Calculated properties

HfIr₂SrZr (space group I-4m2)
functional: r²SCAN
lightness in the CIE L*a*b* color space: 72
redness (a*): -2
b*: 2
CIELAB chroma C*: 3

Al₂InPt₈ (space group C2/m)
functional: r²SCAN
lightness in the CIE L*a*b* color space: 82
redness (a*): 0.00
b*: 4
CIELAB chroma C*: 4

TiMoZn2 (space group P4/mmm)
functional: r²SCAN
lightness in the CIE L*a*b* color space: 80
redness (a*): 0.00
b*: -1
CIELAB chroma C*: 1

Ru₃Si₂V (space group P4/mmm)
functional: r²SCAN
lightness in the CIE L*a*b* color space: 76
redness (a*): 0.00
b*: -3
CIELAB chroma C*: 3